First-principles data

crystal  symmetry  method  result
Cl7 Mn2 Rb3  No. 139  r2SCAN+U+rVV10  field gradient Vzz (Mn) -0.88 ×10²¹ V/m²; field gradient's asymmetry (Mn) 0.00; quadrupole coupling size (Mn) 6.99 MHz; highest NQR line (Mn) 2.10 MHz
Cs2InCrF6  Fm-3m  r2SCAN+U  field gradient Vzz (F) 8.28 ×10²¹ V/m²; field gradient's asymmetry (F) 0.00
dipotassium hexabromoniobate  No. 14  r2SCAN+rVV10  field gradient Vzz (K) 0.53 ×10²¹ V/m²; field gradient's asymmetry (K) 0.53; quadrupole coupling size (K) 0.769 MHz; highest NQR line (K) 0.402 MHz; field gradient Vzz (Nb) 11.5 ×10²¹ V/m²; field gradient's asymmetry (Nb) 0.98
RbNaPbF6  P312  DFT (r2SCAN)  field gradient Vzz (Rb) -1.62 ×10²¹ V/m²; field gradient's asymmetry (Rb) 0.00; quadrupole coupling size (Rb) 5.22 MHz; highest NQR line (Rb) 2.61 MHz; field gradient Vzz (Na) 0.42 ×10²¹ V/m²; field gradient's asymmetry (Na) 0.00
Ac1 Rb2 S4 Y1  No. 10  r2SCAN+rVV10  field gradient Vzz (Y) 2.93 ×10²¹ V/m²; field gradient's asymmetry (Y) 0.17; field gradient Vzz (Ac) 18.1 ×10²¹ V/m²; field gradient's asymmetry (Ac) 0.67
Pt1 Si2 Sr1  No. 166  DFT (r2SCAN)  field gradient Vzz (Sr) 2.12 ×10²¹ V/m²; field gradient's asymmetry (Sr) 0.00; quadrupole coupling size (Sr) 15.7 MHz; highest NQR line (Sr) 2.61 MHz; field gradient's asymmetry (Si) 0.00
Sr3AuN  Pm-3m  r2SCAN+rVV10  field gradient Vzz (Sr) -23.2 ×10²¹ V/m²; field gradient's asymmetry (Sr) 0.00; quadrupole coupling size (Sr) 171 MHz; highest NQR line (Sr) 28.5 MHz; field gradient Vzz (Au) 0.00 ×10²¹ V/m²; field gradient Vzz (N) 0.00 ×10²¹ V/m²
Cl6 Li1 Pb1 Rb1  No. 149  r2SCAN+rVV10  field gradient Vzz (Rb) -2.82 ×10²¹ V/m²; field gradient's asymmetry (Rb) 0.00; quadrupole coupling size (Rb) 9.11 MHz; highest NQR line (Rb) 4.55 MHz; field gradient Vzz (Li) 0.00 ×10²¹ V/m²; field gradient Vzz (Pb) -0.52 ×10²¹ V/m²
CaTiMo(PO4)3  R3c  r2SCAN+U  field gradient Vzz (P) 2.00 ×10²¹ V/m²; field gradient's asymmetry (P) 0.87
FePdPt2  R3m  DFT (r2SCAN)  field gradient Vzz (Fe) -3.22 ×10²¹ V/m²; field gradient's asymmetry (Fe) 0.00; field gradient Vzz (Pd) -2.74 ×10²¹ V/m²; field gradient's asymmetry (Pd) 0.00; quadrupole coupling size (Pd) 43.7 MHz; highest NQR line (Pd) 13.1 MHz
C28H28Br2N4O10Zn  P-1  r2SCAN+rVV10  field gradient Vzz (Zn) -3.91 ×10²¹ V/m²; field gradient's asymmetry (Zn) 0.23; quadrupole coupling size (Zn) 11.5 MHz; highest NQR line (Zn) 3.42 MHz; field gradient Vzz (Br) 73.9 ×10²¹ V/m²; field gradient's asymmetry (Br) 0.06
Al1 B4 Ta1  No. 71  DFT (r2SCAN)  field gradient Vzz (Al) 1.42 ×10²¹ V/m²; field gradient's asymmetry (Al) 0.63; quadrupole coupling size (Al) 5.04 MHz; highest NQR line (Al) 1.42 MHz; field gradient Vzz (B) 0.84 ×10²¹ V/m²; field gradient's asymmetry (B) 0.34
Ag2 Mg9 Sr1  No. 141  DFT (r2SCAN)  field gradient Vzz (Sr) -0.85 ×10²¹ V/m²; field gradient's asymmetry (Sr) 0.00; quadrupole coupling size (Sr) 6.23 MHz; highest NQR line (Sr) 1.04 MHz; field gradient Vzz (Ag) 2.50 ×10²¹ V/m²; field gradient's asymmetry (Ag) 0.54
V4W4Cr  I4/mmm  DFT (r2SCAN)  field gradient Vzz (Cr) 1.18 ×10²¹ V/m²; field gradient's asymmetry (Cr) 0.00; quadrupole coupling size (Cr) 4.29 MHz; highest NQR line (Cr) 2.14 MHz
Cr1 Hf1 Na1 S4  No. 10  DFT (r2SCAN)  field gradient Vzz (Na) -0.57 ×10²¹ V/m²; field gradient's asymmetry (Na) 0.28; quadrupole coupling size (Na) 1.44 MHz; highest NQR line (Na) 0.729 MHz; field gradient Vzz (Cr) 1.25 ×10²¹ V/m²; field gradient's asymmetry (Cr) 0.92
Ir1 Ni1 Y3  No. 12  DFT (r2SCAN)  field gradient Vzz (Ni) -2.09 ×10²¹ V/m²; field gradient's asymmetry (Ni) 0.09; quadrupole coupling size (Ni) 8.19 MHz; highest NQR line (Ni) 4.10 MHz